DFT results

Within HSE, Al<sub>2</sub>P in #164 is found to have a lowest optical phonon at the zone centre (negative if imaginary) of 107.5 cm⁻¹.

TiCoCuZn in #216 was studied in GGA-PBEsol, where its lowest optical phonon at the zone centre (negative if imaginary) equals 152.5 cm⁻¹.